Calculated properties

Task: estimate the r2SCAN result for Os3Al (Fm-3m).
Answer: average DOS within approximately ±0.2 eV of the Fermi level 0.967 states/eV per atom and mean Fermi velocity ⟨vF⟩ 2.706 10⁵ m/s

Task: estimate the vdW-DF-cx result for BaCaGa (P4/nmm).
Answer: average DOS within approximately ±0.2 eV of the Fermi level 0.686 states/eV per atom

Q: What does optB88-vdW give for HfPt₂Ga (P6₃/mmc)?
A: The average DOS within approximately ±0.2 eV of the Fermi level is 0.447 states/eV per atom.

Task: estimate the r2SCAN result for MnP-type WP (Pnma) (+4.5% biaxial strain in the (001) plane).
Answer: average DOS within approximately ±0.2 eV of the Fermi level 0.479 states/eV per atom, strain energy 51.77 meV/atom and mean biaxial stress (tension positive) 11.43 GPa